| Formula | Space group | Theory | Interband contribution to ε2 at 0.5 eV | Interband contribution to ε2 at 0.75 eV | Interband contribution to ε2 at 1 eV | Interband contribution to ε2 at 1.25 eV | Interband contribution to ε2 at 1.5 eV | Interband contribution to ε2 at 2 eV |
|---|---|---|---|---|---|---|---|---|
| Pd5PtZn6 | Immm | DFT (r2SCAN) | 58 | 21 | 13 | 9.8 | 8.8 | 8.6 |